DFT results

mBJ run on In3AlAs3Sb (Pm) finished: electron effective mass = 0.06 m0
r2SCAN run on Cu1 F8 Hg2 Sr1 (P-1, no. 2) finished: electron effective mass = 0.69 m0
r2SCAN run on Ir1 O6 Sr1 Te1 (P-31c, no. 163) finished: electron effective mass = 13.00 m0
r2SCAN run on K1 Lu1 O8 Se2 (R-3, no. 148) finished: electron effective mass = 0.59 m0
r2SCAN+D3(BJ) run on C15H7Cl2N4O2 (P21/c, no. 14), under an applied pressure of 2 GPa finished: electron effective mass = 0.73 m0
r2SCAN run on hexagonal BiPO4 (P3121) finished: electron effective mass = 1.20 m0
mBJ run on O4 Pb3 Sr1 (Pm, no. 6) finished: electron effective mass = 0.41 m0
TASK run on C1 N2 Na2 (C2/m, no. 12) finished: electron effective mass = 0.66 m0
r2SCAN run on ZnCm2TiO6 (P21/c, no. 14) finished: electron effective mass = 4.80 m0
r2SCAN+U+rVV10 run on C4H6MnO5 (Pna21) finished: electron effective mass = 3.00 m0
r2SCAN run on Ag1 O3 Ti1 (P-1, no. 2) finished: electron effective mass = 2.50 m0
r2SCAN run on ordered Zn0.5Cd0.5Te (P-4m2, no. 115), uniaxially strained by +1.5% along [110] finished: electron effective mass = 0.10 m0